DFT (r2SCAN) gives cubic cesium lead cadmium fluoride Cs₂PbCdF₆ (space group Fm3̄m) a n(Cd 4d) per atom summed over filled states of 9.9, a centroid of the occupied Cd 4d PDOS (E_VBM = 0) of -6.13 eV, a n(F 2p) per atom summed over filled states of 5.7 and a centroid of the occupied F 2p PDOS (E_VBM = 0) of -2.87 eV. hybrid DFT (HSE06) gives KAg2PCl6 (space group R3) (+3% biaxial strain in the (0001) plane, other dimensions held) an effective mass of electrons of 0.89 m0. DFT (r2SCAN) predicts that orthorhombic scandium platinum silicide Sc₂Pt₃Si₂ (space group Pbam) has a smallest principal plasma frequency of 1.15 eV, a ħω_p (largest principal component) of 2.40 eV, a plasma energy along the a direction of 1.15 eV, a b-axis plasma energy ħω_p of 1.89 eV, an ω_p,c of 2.40 eV and a root mean square Fermi velocity of 3.59 10⁵ m/s. r2SCAN+rVV10 predicts that a Co2Si-type Ni₂Ge(100)/B2 ThTe(110) stack has a work of separation of 2.62 J/m^2, a shortest nearest-neighbour distance across the interface of 2.41 Å and a work function of Ni₂Ge minus that of ThTe of 2.11 eV. hybrid DFT (HSE06) gives orthorhombic uranium oxide U₃O₈ (space group Cmmm) a highest U on-site moment magnitude within atom-centered spheres of 0.87 Bohr magnetons. DFT (r2SCAN) gives Ba2InNbO6 (space group Fm-3m) a formation energy per atom of -2.90 eV/atom. HSEsol gives Hg2SO3F4 (space group P21/c) a mean atomic volume of 14.5 Å³ per atom. r2SCAN with HSE06 band edges gives a substitutional iron impurity at the antimony site (Fe_{Sb}) in orthorhombic SbO₅As (space group P2₁2₁2₁) a N_unpaired (q = +1) of 4, a N_unpaired (q = 0) of 3 and a N_unpaired (q = -2) of 5. DFT (r2SCAN) gives orthorhombic Y-Mg-Ag compound YMg₅Ag₂ (space group Immm) an EFG tensor eigenvalue V_zz for Y of 6.48 ×10²¹ V/m², a quadrupole asymmetry parameter for yttrium of 0.50, an EFG tensor eigenvalue V_zz for Ag of 5.65 ×10²¹ V/m² and a quadrupole asymmetry parameter for silver of 0.70. DFT (r2SCAN) predicts that triclinic calcium aluminum nitride Ca₃Al₃N₅ (space group P1̄) (T = 600 K) has an a-axis lattice thermal conductivity of a single 100 nm grain of 2.9 W/m·K, a grain-interior phonon thermal conductivity parallel to b at 100 nm grain size of 2.4 W/m·K and a grain-interior phonon thermal conductivity parallel to c at 100 nm grain size of 2.8 W/m·K. DFT (r2SCAN) gives orthorhombic Sc-Pd-Cu-Al compound Sc₂PdCuAl₄ (space group Amm2) a DOS at E_F of 0.30 per eV per atom. hybrid DFT (HSE06) predicts that the carbon-gallium pair (C_{O}–Ga_{Zr}) in monoclinic ZrO₂ (remark: the host may rearrange around C_O(+4)) has an E_b ((C_{O}-Ga_{Zr})••• formed from C_{O}•••• + Ga_{Zr}′, isolated defects minus complex) of 3.05 eV. DFT (r2SCAN) gives RuAl2 (space group I4/mmm) a ruthenium 4d density of states at the Fermi energy per eV per ruthenium atom of 0.069 and an aluminum 3p density of states at the Fermi energy per eV per aluminum atom of 0.016. DFT (r2SCAN) gives cubic HfNH (space group F4̄3m) an average Bader volume per Hf atom of 10.7 Å³, an average Bader volume per N atom of 13.6 Å³ and an average Bader volume per H atom of 6.1 Å³. EV93 predicts that Zn3InFeO6 (space group R3m) has an electronic density of states near the Fermi level (within about 0.4 eV) of 0.278 states/eV per atom, a spin polarization near the Fermi level of -57.64 % and a largest local magnetic moment (spin contribution) of 2.531 Bohr magnetons. HLE17 predicts that orthorhombic HOF (space group P2₁2₁2₁) (2 GPa) has a calculated smallest direct gap of 4.643 eV. DFT (r2SCAN) gives NbMnRuAl (space group F-43m) a niobium 4d density of states at the Fermi energy per eV per niobium atom of 0.44, a manganese 3d density of states at the Fermi energy per eV per manganese atom of 0.72, a ruthenium 4d density of states at the Fermi energy per eV per ruthenium atom of 0.41 and an aluminum 3p density of states at the Fermi energy per eV per aluminum atom of 0.16. r2SCAN with spin–orbit coupling predicts that n-type carriers in rhombohedral Na₃IrN₆O₁₂ (space group R3̄m) (remark: The electrons are so heavy that they may hop rather than move in bands, which the calculation assumes) has a peak relaxation-time-normalized power factor at 300 K of 12 ×10¹⁰ W/(m K² s), a peak relaxation-time-normalized power factor at 600 K of 9.9 ×10¹⁰ W/(m K² s) and a peak relaxation-time-normalized power factor at 900 K of 8.3 ×10¹⁰ W/(m K² s). r2SCAN with HSE06 band edges gives a substitutional silicon impurity at the antimony site (Si_{Sb}) in trigonal Mg₄Sb₂O₉ (space group P3̄c1) (growth conditions most conducive to defect formation) (remark: further charges may be stable) a formation energy with the Fermi level at midgap of 2.63 eV. DFT (r2SCAN) predicts that amorphous W₀.₆₄Nb₀.₃₆ (remark: a learned potential made the glass; some cells are partly ordered; not converged) has a thermoelectric power (TEP) at 300 K of -0.7 μV K⁻¹. DFT (r2SCAN) predicts that β-Si₃N₄ (T = 600 K) has a median speed of heat-carrying phonons along the highest-κ direction of 4.9 km/s and a median lifetime of phonons carrying heat along the best-conducting direction of 9.3 ps. DFT (r2SCAN) gives TlBe2PuF8 (space group R-3) an on-site magnetic moment m_Pu of 4.42 Bohr magnetons. hybrid DFT (HSE06) gives orthorhombic potassium strontium phosphide KSrP (space group Pnma) a calculated band gap E_g of 2.28 eV. DFT (r2SCAN) gives tetragonal barium copper gallium germanide BaCuGaGe₂ (space group I4̄m2) a shortest Cu–Ge bond length of 2.60 Å, a shortest Ga–Ge bond length of 2.60 Å and a shortest Ba–Ge bond length of 3.44 Å. r2SCAN+rVV10 gives orthorhombic CuCs₂PS₄ (space group Fddd) a convex hull distance ΔE_hull of 43 meV atom⁻¹, a cohesive energy (E_coh) of 3.61 eV/atom and a D_calc of 3.56 g/cm³. HSE06 with spin–orbit coupling predicts that n-type carriers in tetragonal Pb₂CsCl₅ (space group I4/mcm) has a maximum PF/τ at 300 K with a Seebeck coefficient of at least 100 μV/K in magnitude of 6.6 ×10¹⁰ W/(m K² s). DFT (r2SCAN) gives orthorhombic Ta-Mn-Co compound TaMnCo (space group Imma) a tantalum 5d density of states at the Fermi energy per eV per tantalum atom of 0.84, a manganese 3d density of states at the Fermi energy per eV per manganese atom of 0.44 and a cobalt 3d density of states at the Fermi energy per eV per cobalt atom of 0.61. DFT (r2SCAN) predicts that orthorhombic Hf-Cu-Pb compound HfCuPb (space group Pnma) (+1% biaxial strain parallel to (100)) has a cell parameter a of 6.809 Å, a b-axis length of 4.040 Å, a unit-cell edge length c of 8.537 Å, a D_calc of 12.70 g/cm³, an average distance from each atom to its closest neighbor of 2.697 Å and a shortest Hf–X distance (X in the first shell) of 2.787 Å. r2SCAN+rVV10 predicts that triclinic TcHF₆ (space group P1̄) has an effective electron mass in the c direction of 12 m0. DFT (r2SCAN) gives monoclinic samarium europium beryllium oxide Sm₂EuBeO₅ (space group P2₁/c) an electron effective mass for density of states calculations of 0.55 m0, a conduction band effective density of states N_c at 300 K of 1e+19 per cm³, a splitting between the lowest CB and the next like-spin CB of 0.43 eV, an energy separation to the opposite-spin conduction band minimum of 0.26 eV, a density of states effective mass of holes of 23 m0 and a N_V (300 K) of 2.8e+21 per cm³. r2SCAN+rVV10 gives a neutral tellurium monovacancy (V_{Te}) in rhombohedral InCdAsTe (space group R3m) a ΔM_tot per vacancy of 0.00 Bohr magnetons. r2SCAN+rVV10 gives trigonal palladium gold molybdenum telluride Pd₂Au₂MoTe₅ (space group P3̄) a formation energy per atom of -0.20 eV/atom.